Simulation summary

Crystal & Space group & Theory & Remark & Magnetic moment [μB/formula unit] \\
\hline
SrCsBrCl2 & P4/mbm & r2SCAN+rVV10 & - & 0.00 \\
Zn4MgO5 & P3m1 & r2SCAN & - & 0.00 \\
SnNi6Pa8 & R-3 & r2SCAN & - & 0.00 \\
CrCoTeO6 & P-31c & r2SCAN+U & - & 1.00 \\
BiSrLi & P63/mmc & r2SCAN & - & 0.00 \\
IrLa2Ge3 & Fmmm & r2SCAN+rVV10 & - & 0.00 \\
2H-vanadium ditelluride & - & HSE03 & other calculations of this phase find no net moment & 1.00 \\
Ca7Ge9O24 & P1 & r2SCAN & - & 0.00 \\